Crystal; Symmetry; Method; Isochoric specific heat at 298 K [J/(g K)]
arsenopyrite-type RuSbTe; P21/c; r2SCAN; 0.202
Li2BaSiSe4; I-42m; r2SCAN+rVV10; 0.367
CrGaF6; R-3; r2SCAN+U; 0.676
ordered ZnSiSb0.5As1.5; C2; r2SCAN; 0.339
CsP4N7; Pnma; r2SCAN; 0.483
KNaNbOF5; P4/nmm; r2SCAN; 0.716
NdRbS2; R-3m; r2SCAN+rVV10; 0.322
Tl2HfSe3; P21/m; r2SCAN+rVV10; 0.177